{"formula": "cubic Cs12Rb", "sg": "Im-3, #204", "xc": "r2SCAN", "unit cell volume [Å³]": 3195, "number of formula units Z": 2}
{"formula": "triclinic Cu4ZnCdGe2S4Te4", "sg": "P1, #1", "xc": "PBEsol+D3(BJ)", "volume of the unit cell [Å³]": 351.3, "number of atoms in the cell": 16}
{"formula": "orthorhombic Pt4NiAl2Co3", "sg": "Amm2, #38", "xc": "EAM (force field)", "volume of the conventional unit cell [Å³]": 267.7, "number of formula units Z": 2, "volume per atom [Å³]": 13.38}
{"formula": "TaNb2Ge", "sg": "I-4", "xc": "r2SCAN", "volume of the conventional unit cell (32 atoms) [Å³]": 557.8}
{"formula": "rhombohedral gallium(III) selenide (Ga2Se3)", "sg": "R-3c, #167", "xc": "PBEsol", "volume of the unit cell (hexagonal axes) [Å³]": 638.8, "number of atoms in the cell": 30}
{"formula": "MnRuBe4", "sg": "F-43m", "xc": "r2SCAN", "unit cell volume [Å³]": 224.4, "number of formula units Z": 4}
{"formula": "hexagonal VIrCo", "sg": "P63/mmc, #194", "xc": "SG4", "cell volume (Z = 2) [Å³]": 73.06}
{"formula": "trigonal Pt2Zn2Ge", "sg": "P-3m1, #164", "xc": "r²SCAN+SOC", "unit cell volume (5 atoms) [Å³]": 81.15}
{"formula": "rhombohedral Na4MnSc3Te8", "sg": "R-3m, #166", "xc": "r²SCAN+rVV10", "volume of the conventional unit cell (hexagonal axes) [Å³]": 1346, "number of formula units Z": 3}
{"formula": "rhombohedral Lu5N4", "sg": "R-3m, #166", "xc": "HSE06+D3(BJ)", "conventional cell volume (hexagonal axes, 27 atoms) [Å³]": 397.1}
{"formula": "orthorhombic TaNbGe", "sg": "Fmmm, #69", "xc": "PBEsol", "volume of the unit cell (Z = 8) [Å³]": 397.9}
{"formula": "monoclinic Ga3SiCN3", "sg": "Pm, #6", "xc": "r²SCANh", "cell volume V [Å³]": 87.60, "number of formula units Z": 1, "volume per atom [Å³]": 10.95}